{"compound": "V5Zn", "space_group": "Cmmm, no. 65", "method": "r2SCAN meta-GGA", "density of states at the Fermi energy [per eV per atom]": 0.80}
{"compound": "TaNiP", "space_group": "P6_3/mmc, no. 194", "method": "DFT (PBEsol)", "minimum optical phonon frequency ω_min at the Γ point (imaginary modes negative) [cm⁻¹]": 89.78, "300 K lattice-scattering resistivity in the basal plane [μΩ-cm]": 77.03, "ρph(300 K) along c [μΩ-cm]": 88.74, "electron-phonon interaction constant lambda": 0.377, "average distance an electron travels between collisions at 300 K [nm]": 3.658}
{"compound": "Ca2MnZrO6", "space_group": "P21/c", "system": "at 300 K", "method": "r2SCAN+U", "median mean free path Λ of thermal energy carriers [nm]": 38, "median phonon group velocity (heat-carrying modes) [km/s]": 3.9, "median lifetime of the phonons responsible for heat conduction [ps]": 7.5}
{"compound": "LiRhF6", "space_group": "R-3", "system": "(0001) surface, ending in half a plane of Li over 3 F, from the bulk band edges", "method": "HSE06 hybrid DFT", "CBM depth below vacuum [eV]": 8.6}